- Cu₂In₉N₈ (space group I-4m2, #119): r2SCAN meta-GGA width of the clear window above the lowest plasmon 0.08 eV, width of the hyperbolic range of photon energy 0.14 eV, chroma C* 5, lightness L* 60, redness a* 1, yellowness b* 5
- SmTaN₂ (space group Pnma, #62): r2SCAN meta-GGA width of the clear window above the lowest plasmon 0.00 eV, width of the hyperbolic range of photon energy 0.00 eV, chroma C* 13, lightness L* 71, redness a* 9, yellowness b* 10